{"compound": "Si(100) with a HfO2 overlayer", "method": "r2SCAN with hybrid band edges", "remark": "a learned potential made the glass; doubtful; this method failed its lab check", "internal photoemission barrier [eV]": 2.23}